C18H46Cl2N2O2Si2 (No. 2) by r2SCAN+rVV10 => EFG tensor eigenvalue V_zz for N 2.72 ×10²¹ V/m², electric field gradient asymmetry η at the nitrogen nucleus 0.99, magnitude of the N quadrupole coupling constant 1.35 MHz, frequency of the uppermost N NQR line 1.34 MHz, EFG tensor eigenvalue V_zz for Si 4.68 ×10²¹ V/m², electric field gradient asymmetry η at the silicon nucleus 0.17
rutile-type FeF2 by r2SCAN+U => average spin moment m_s per Fe site including the moments it induces 4 μ_B